Simulation summary

Sn/GaAs(110)
functional: r²SCAN with HSE06 band edges
remark: this method failed a lab check: a barrier's change between two contacts on one III–V crystal; this method failed a lab check: a barrier's change between two nitrides or other such compounds on Si or Ge
electron Schottky barrier: 0.684 eV
hole Schottky barrier: 0.542 eV
experiment: Sn on GaAs: Schottky barrier for electrons 0.82 eV (300 K, n-type; average where reported values spread)